Calculated properties

When triclinic KSmHP3O10 (space group P-1, #2) is calculated with DFT (r2SCAN), the electronic contribution to the dielectric constant is 2.55, the phonon contribution to the static permittivity is 4.40, the index of refraction is 1.60, the birefringence Δn is 0.040, the sub-bandgap reflectance is 0.053 and the electronic dipole polarizability is 17.2 Å³ per formula unit.